Computed values

[DFT (PBEsol)] zirconium monogermanide (Pnma): average volume per atom = 18.3 Å3/atom
[r2SCAN+rVV10 with HSE06 band edges] Au(111) on ZrO2(111) (baddeleyite structure): φBn = 1.98 eV [lab value: Au on ZrO2: Schottky barrier for electrons 3.5 eV (ALD film on (100) Si, internal photoemission)]